Calculated properties

crystal	symmetry	method	remark	formation energy [eV/atom]	measured
EuCl2	Pnma	r²SCAN+rVV10	-	-2.84	formation enthalpy = -824 kJ/mol (298 K)
Pb4MgTiNb2O12	Pmm2	r²SCAN	-	-2.36	-
In4Rb	I4/mmm	r²SCAN+rVV10	-	-0.24	-
Cs2HgS2	Pbam	r²SCAN+rVV10	-	-1.05	-
orthorhombic yttrium fluoride	Pnma	r²SCAN	-	-4.49	formation enthalpy = -1720.8 kJ/mol
B3GaIn2N3P3	P31m	PBE+D3(BJ)	doubtful: it includes the strain energy of another functional's geometry	-0.27	-
Ir3S7Sb	R3	r²SCAN+rVV10	-	-0.47	-
NaFeAs	P4/nmm	r²SCAN+rVV10	-	-0.40	-
BBaFO3Zn	P-6	r²SCAN	-	-2.81	-
Al2LaNbO9Sr2	P-3m1	r²SCAN	-	-3.38	-
zinc imide	P213	r²SCAN+D4	-	-0.25	-
Ca3Nb8O24Sr4	Pm	r²SCAN	-	-3.09	-
AgBa2H5	P4/mmm	HSE06	-	-0.32	-
LaYSi2O7	C2	r²SCAN	-	-3.47	-
Al2BiO6Y	R3	HSE06	-	-2.74	-
Ba2Cu2MnO2Se2	I4/mmm	r²SCAN	-	-1.66	-
CuPS3Zn4	P3m1	r²SCAN	-	-0.69	-
CsFeCdAs2	P4/nmm	r²SCAN	-	-0.36	-
PrTe2Tl	R-3m	PBE	-	-1.08	-
Ba6Nb2O18Sn3Zn	I4/mmm	r²SCAN	-	-2.73	-
AgBiTl3	Amm2	r²SCAN	-	0.10	-
Ag2BGaSe4	Pc	r²SCAN+rVV10	-	-0.32	-
BIr2	Fm-3m	r²SCAN	-	0.06	-
AuCl	Cmme	r²SCAN+rVV10	-	-0.30	AuCl (orthorhombic): formation enthalpy = -35 kJ/mol (298.15 K)